Simulation summary

CuAl [P6̄m2, hexagonal] was studied in GGA-PBE, where its unit cell volume (2 atoms) equals 27.41 Å³. MgAs₄ [P2₁/c, monoclinic] was studied in r²SCAN, where its cell volume V (Z = 2) equals 234.5 Å³.